Formula; Space group; Functional; Lightness (L*); CIELAB a*; CIELAB b* (+ yellow, − blue); Chroma in the CIE L*a*b* colour space
Mg9In2Bi; P4/mmm; r2SCAN; 91; -1; 0.00; 1
Mg5Pd2Au; Pbam; r2SCAN; 89; -2; 6; 6
Ba2NiBi5; I4mm; r2SCAN+rVV10; 81; 1; 8; 9
Fe3Al2Ge; P6_3/mmc; r2SCAN; 77; -2; -1; 2
Sr4PtAu3; Pmm2; r2SCAN; 68; 2; 0.00; 2
Mn6RuRh; P4/mmm; r2SCAN; 80; 0.00; 1; 1
Ta2CuSi; Amm2; r2SCAN; 76; 2; 5; 5
Y2IrPtIn4; Amm2; r2SCAN; 77; 1; 2; 2
CaIr3Ge7; R-3c; r2SCAN; 75; 0.00; 0.00; 0.00
Mg2PtCu; Pmmm; r2SCAN; 89; -1; 6; 6
CaPd2Bi; Fm-3m; r2SCAN; 81; -4; 5; 7
Zr6RuAl2; P-62m; r2SCAN; 77; -1; -1; 1